Simulation summary

## Au(001) in contact with polar orthorhombic hafnia-type ZrO₂(210)
r2SCAN+rVV10 results
remark: this method failed a lab check: a work of adhesion's change between two substrates
W_sep: 0.910 J/m^2
work of adhesion (lesser of the work of separation and twice the metal surface energy): 0.915 J/m^2
contact angle: 110 °

## ZnFe₂O₄(100) covered by AlInAs₂(001) [zincblende (100)]
r2SCAN+rVV10 results
W_sep: 1.63 J/m^2
minimum interfacial distance: 2.19 angstrom
interface dipole (ID): -0.89 eV

## Fm-3m HfC(100) on P4/nmm ZrSiS(001), fit 2
r2SCAN+rVV10 results
W_sep: 0.584 J/m^2
minimum interfacial distance: 2.85 angstrom
contact potential difference Φ(HfC) − Φ(ZrSiS): -0.575 eV

## AlGaAs₂(112) [zincblende (110)] covered by RhSi(110)
r2SCAN+rVV10 results
remark: this method failed a lab check: work of separation
W_sep: 1.31 J/m^2

## Al(111) in contact with B-terminated ReB₂(0001)
r2SCAN+rVV10 results
W_sep: 2.08 J/m^2
work of adhesion (lesser of the work of separation and twice the metal surface energy): 2.06 J/m^2
interfacial distance: 1.71 angstrom

## Na₃AgO₂(011) covered by Sr₂ZnN₂(110), fit 2
r2SCAN+rVV10 results
W_sep: 1.07 J/m^2
minimum interfacial distance: 2.38 angstrom
interface dipole (ID): 0.415 eV

## ScNiBi(110) covered by cubic ZnS(110)
r2SCAN+rVV10 results
W_sep: 1.03 J/m^2
minimum interfacial distance: 2.28 angstrom
interface dipole (ID): 0.539 eV

## ScNiBi(100) covered by KCl(100)
r2SCAN+rVV10 results
W_sep: 0.601 J/m^2
minimum interfacial distance: 2.57 angstrom
interface dipole (ID): -2.47 eV

## SrCaSi(001) covered by SnSe(100) [Pnma]
r2SCAN+rVV10 results
W_sep: 0.98 J/m^2
minimum interfacial distance: 2.57 angstrom
interface dipole (ID): 1.30 eV

## Pm-3m Ni3Si(110) on R-3m B6As(10-11)
r2SCAN+rVV10 results
remark: this method failed a lab check: work of separation
W_sep: 3.65 J/m^2

## Al₅C₃N(0001) covered by Ba₂Nb₅O₉(001)
r2SCAN+rVV10 results
remark: this method failed a lab check: work of separation
W_sep: 1.35 J/m^2

## Ag₂ZnSiS₄(010) covered by HfSe₂(0001)
r2SCAN+rVV10 results
W_sep: 0.30 J/m^2
minimum interfacial distance: 2.98 angstrom
interface dipole (ID): -0.40 eV

## PbBr₂(001) covered by Si(100)
r2SCAN+rVV10 results
W_sep: 0.70 J/m^2
minimum interfacial distance: 2.34 angstrom
interface dipole (ID): 0.87 eV

## I41/amd Mo2N(100) on R-3m Bi4Te3(10-14)
r2SCAN+rVV10 results
remark: this method failed a lab check: work of separation
W_sep: 1.74 J/m^2

## cubic BN(110) covered by PtSe₂(0001)
r2SCAN+rVV10 results
remark: this method failed a lab check: work of separation
W_sep: 0.320 J/m^2

## MgO(100) covered by Hf₂S(0001)
r2SCAN+rVV10 results
remark: this method failed a lab check: work of separation
W_sep: 1.28 J/m^2

## ZnRh₂O₄(100) covered by ZrTe(101̄0)
r2SCAN+rVV10 results
remark: this method failed a lab check: work of separation
W_sep: 1.33 J/m^2

## P42/nmc ZrO2(100) on I-4 Cu2ZnSnS4(100)
r2SCAN+rVV10 results
W_sep: 0.491 J/m^2
minimum interfacial distance: 1.67 angstrom
interface dipole (ID): -1.32 eV

## Zr(0001) covered by Mo₂N(001)
r2SCAN+rVV10 results
W_sep: 4.16 J/m^2
minimum interfacial distance: 2.09 angstrom
contact potential difference Φ(Mo₂N) − Φ(Zr): -0.72 eV

## AlInP₂(100) [zincblende (110)] covered by Zr₃GeO₈(103)
r2SCAN+rVV10 results
W_sep: 1.30 J/m^2
minimum interfacial distance: 1.61 angstrom
interface dipole (ID): -0.14 eV

## CuCl(110) covered by SrSn(001)
r2SCAN+rVV10 results
remark: this method failed a lab check: work of separation
W_sep: 1.37 J/m^2

## NaMgAs(001) covered by MgO(100), fit 2
r2SCAN+rVV10 results
W_sep: 0.449 J/m^2
minimum interfacial distance: 2.40 angstrom
interface dipole (ID): -0.0830 eV

## ScN(100) covered by PbTe(100)
r2SCAN+rVV10 results
W_sep: 0.561 J/m^2
minimum interfacial distance: 3.27 angstrom
interface dipole (ID): 0.229 eV

## P63/mmc Mg(10-11) on P4/mbm V3B2(110), fit 3
r2SCAN+rVV10 results
W_sep: 2.74 J/m^2
minimum interfacial distance: 2.36 angstrom
contact potential difference Φ(Mg) − Φ(V₃B₂): -1.53 eV

## InBr(010) covered by NbB(010)
r2SCAN+rVV10 results
remark: this method failed a lab check: work of separation
W_sep: 1.51 J/m^2

## TiS₂(0001) covered by CaO(100)
r2SCAN+rVV10 results
W_sep: 0.499 J/m^2
minimum interfacial distance: 3.04 angstrom
interface dipole (ID): -1.57 eV

## BiOI(001) covered by AgBr(100)
r2SCAN+rVV10 results
W_sep: 0.427 J/m^2
minimum interfacial distance: 3.12 angstrom
interface dipole (ID): 0.578 eV

## Ru(0001) in contact with MgO(110)
r2SCAN+rVV10 results
remark: this method failed a lab check: a work of adhesion's change between two substrates
W_sep: 2.26 J/m^2
work of adhesion (lesser of the work of separation and twice the metal surface energy): 2.26 J/m^2
contact angle: 108 °

## MgO(100) covered by LuRh₂(110)
r2SCAN+rVV10 results
remark: this method failed a lab check: work of separation
W_sep: 1.33 J/m^2

## Im-3m Cs(110) on Pm-3m YZn(110)
r2SCAN+rVV10 results
W_sep: 0.68 J/m^2
minimum interfacial distance: 3.63 angstrom
contact potential difference Φ(Cs) − Φ(YZn): -1.54 eV

## ZnSe(110) covered by LiAlSi(110)
r2SCAN+rVV10 results
W_sep: 1.55 J/m^2
minimum interfacial distance: 2.40 angstrom
interface dipole (ID): -0.453 eV

## Nb₄AlC₃(0001) covered by HfGe₂(010)
r2SCAN+rVV10 results
W_sep: 4.09 J/m^2
minimum interfacial distance: 2.72 angstrom
contact potential difference Φ(HfGe₂) − Φ(Nb₄AlC₃): 0.63 eV